First-principles data

DFT (r2SCAN) predicts that SnAuAs [No. 5] has a formation energy of -0.10 eV per atom. r²SCAN+rVV10 predicts that Bi2Eu2Ca2O [No. 139] has a formation energy of -1.77 eV per atom. r²SCAN+rVV10 predicts that Cu3LiSe3 [No. 148] has a formation energy of -0.42 eV per atom. r²SCAN+rVV10 predicts that InMgCl3 [No. 167] has a formation energy of -1.72 eV per atom. DFT (r2SCAN) gives InAg2 [No. 63] a formation energy of -0.05 eV per atom. DFT-PBE predicts that Au3Gd [No. 225] has a formation energy of -0.66 eV per atom. DFT (r2SCAN) gives PtNiSi [No. 62] a formation energy of -0.62 eV per atom. DFT (r2SCAN) predicts that Rh6Si2B [No. 189] has a formation energy of -0.50 eV per atom.